{"formula": "Ru3NiAl6", "sg": "Amm2", "xc": "r2SCAN", "unit cell volume (20 atoms) [Å³]": 266.4}